{"compound": "rhombohedral ordered Mg0.5Hg0.5O", "space_group": "R-3m, No. 166", "system": "T = 300 K", "method": "DFT-r2SCAN", "frequency below which heat is carried (50%) [cm-1]": 87, "frequency below which heat is carried (90%) [cm-1]": 243}
{"compound": "hexagonal Au3In3Pd2", "space_group": "P-62m, No. 189", "method": "DFT-r2SCAN", "states at Fermi level with spin-orbit coupling [per eV per atom]": 0.21}
{"compound": "Ca2PdPtSn4", "space_group": "Amm2", "method": "DFT-r2SCAN", "electrons per atom (filled shells, Sn 5p)": 3.0, "band centre from the Fermi level (filled shells, Sn 5p) [eV]": -3.21}
{"compound": "cubic AlRu7", "space_group": "Fm-3m, No. 225", "method": "DFT-PBEsol", "shear modulus (Hill average) [GPa]": 154.6, "Young's modulus (Hill average) [GPa]": 396.0, "elastic constant C11 [GPa]": 449.1, "elastic constant C12 [GPa]": 227.4, "elastic constant C44 [GPa]": 193.2, "Poisson's ratio (Hill average)": 0.281}
{"compound": "Cr2RuRh", "space_group": "Cm", "method": "DFT-r2SCAN", "mean field temperature [K]": 1240, "Curie Weiss temperature [K]": -869, "magnon bandwidth [meV]": 356}
{"compound": "orthorhombic ordered AlP0.5Sb0.5", "space_group": "Ama2, No. 40", "method": "DFT-r2SCAN", "energy relative to the I-42d order [meV/atom]": 28.46}
{"compound": "orthorhombic As5B2In3", "space_group": "Imm2, No. 44", "method": "PET-OMat-S+D3(BJ) (machine-learned potential)", "bulk modulus [GPa]": 74}
{"compound": "Sc4PBr6", "space_group": "Pbam", "method": "r²SCAN+rVV10", "electrons per atom (filled shells, Sc 3d)": 1.8, "band centre from the Fermi level (filled shells, Sc 3d) [eV]": -3.19, "electrons per atom (filled shells, P 3p)": 4.0, "band centre from the Fermi level (filled shells, P 3p) [eV]": -3.85, "electrons per atom (filled shells, Br 4p)": 5.4, "band centre from the Fermi level (filled shells, Br 4p) [eV]": -5.10}
{"compound": "La2Zn2Si3", "space_group": "Cmcm", "method": "DFT-r2SCAN", "formation energy [eV/atom]": -0.57}
{"compound": "monoclinic Ac4O7Pd", "space_group": "C2/m, No. 12", "method": "DFT-r2SCAN", "mean Bader charge (Pd) [e]": 0.73, "mean Bader charge (Ac) [e]": 2.22, "mean Bader charge (O) [e]": -1.37}
{"compound": "cubic Pd3S4Y", "space_group": "Pm-3n, No. 223", "method": "DFT-r2SCAN", "superconducting temperature at other mu star (0.10) [K]": 3.3, "superconducting temperature at other mu star (0.16) [K]": 1.5}
{"compound": "rhombohedral Na3Sc3Se8Te", "space_group": "R-3m, No. 166", "method": "r²SCAN+rVV10", "quadrupole coupling size (Sc) [MHz]": 0.872, "highest NQR line (Sc) [MHz]": 0.182, "field gradient Vzz (Te) [×10²¹ V/m²]": -4.99, "field gradient's asymmetry (Te)": 0.00}
{"compound": "tetragonal F4KMoNaO2", "space_group": "P4/nmm, No. 129", "system": "electrons as charge carriers", "method": "r²SCAN with spin–orbit coupling", "remark": "The electrons are so heavy that they may hop rather than move in bands, which the calculation assumes", "Seebeck coefficient at 900 K (doping 1e+18 per cm³) [μV/K]": -814, "Seebeck coefficient at 900 K (doping 1e+19 per cm³) [μV/K]": -616, "Seebeck coefficient at 900 K (doping 1e+20 per cm³) [μV/K]": -417, "Seebeck coefficient at 900 K (doping 1e+21 per cm³) [μV/K]": -214}
{"compound": "tetragonal AgGaS4Zn2", "space_group": "I-42m, No. 121", "system": "(1 0 1) slab, half a layer of Ag termination above S, from the bulk band edges", "method": "DFT-r2SCAN", "surface ionization energy [eV]": 6.04}
{"compound": "monoclinic Co2Cr3KS8", "space_group": "C2/m, No. 12", "method": "DFT-HSE06", "theoretical band gap [eV]": 1.68}
{"compound": "monoclinic C3Ca2Ru2", "space_group": "P21/c, No. 14", "method": "DFT-r2SCAN", "mean interband ε2 from 800 to 2500 nm": 17}
{"compound": "rhombohedral Ga5In2Sb7", "space_group": "R3m, No. 160", "method": "DFT-PBEsol", "remark": "without LO-TO splitting", "highest zone-center phonon frequency [cm-1]": 213}
{"compound": "tetragonal Ag2F3", "space_group": "P4mm, No. 99", "method": "DFT-r2SCAN", "nearest neighbours (Ag–F) [Å]": 2.09}
{"compound": "monoclinic CeClH2O2", "space_group": "P21/m, No. 11", "method": "r²SCAN+U", "bulk over shear modulus": 2.02, "longitudinal sound speed [km/s]": 4.55, "transverse sound speed [km/s]": 2.48, "mean sound speed [km/s]": 2.77, "Debye temperature [K]": 350, "minimum lattice thermal conductivity [W/(m K)]": 0.95}
{"compound": "ZnGa2Se2S2", "space_group": "C2", "system": "electrons", "method": "HSE06 with spin–orbit coupling", "Seebeck coefficient at 900 K (doping 1e+18 per cm³) [μV/K]": -445, "Seebeck coefficient at 900 K (doping 1e+19 per cm³) [μV/K]": -254, "Seebeck coefficient at 900 K (doping 1e+20 per cm³) [μV/K]": -112}
{"compound": "rhombohedral CrFeY2", "space_group": "R3m, No. 160", "method": "DFT-r2SCAN", "mean Bader charge (Y) [e]": 1.07, "mean Bader charge (Cr) [e]": -0.64, "mean Bader charge (Fe) [e]": -1.49}
{"compound": "beta-BaCu4S3", "system": "hole carriers", "method": "HSE06 with spin–orbit coupling", "Seebeck coefficient at 300 K (doping 1e+18 per cm³) [μV/K]": 446, "Seebeck coefficient at 300 K (doping 1e+19 per cm³) [μV/K]": 253, "Seebeck coefficient at 300 K (doping 1e+20 per cm³) [μV/K]": 93, "Seebeck coefficient at 300 K (doping 1e+21 per cm³) [μV/K]": 25}
{"compound": "monoclinic AuGaS2", "space_group": "Cc, No. 9", "system": "Fe(Ga) center", "method": "DD-RSH-CAM", "transition level above valence band (0/-1) [eV]": 0.68, "transition level below conduction band (0/-1) [eV]": 1.92}
{"compound": "rhombohedral BaO6SSe", "space_group": "R3, No. 146", "method": "HSE06+D3(BJ)", "elastic constant C33 [GPa]": 12.05, "elastic constant C44 [GPa]": 1.92, "highest zone-centre vibration of the computed cell [cm⁻¹]": 1289, "energy of mixing from BaS2O6 and BaSe2O6 in the R3 structure [meV/atom]": 0.201, "Poisson's ratio (Hill average)": 0.323, "longitudinal speed of sound in a polycrystal [km/s]": 2.145}